DFT-r2SCAN run on Sr2Pt3O9 (I23) finished: G-modulus = 43.0 GPa, modulus of elasticity in tension = 108 GPa, Poisson's ratio = 0.25, crystallographic density D_x = 7.51 g/cm3, bulk modulus of elasticity = 71.5 GPa, universal anisotropy index A^U = 0.76
r2SCAN+rVV10 run on AgAlIn4Te8 (P-42m, no. 111) finished: G-modulus = 14.7 GPa, modulus of elasticity in tension = 37.8 GPa, Poisson's ratio = 0.29, crystallographic density D_x = 5.58 g/cm3, bulk modulus of elasticity = 29.7 GPa, universal anisotropy index A^U = 0.82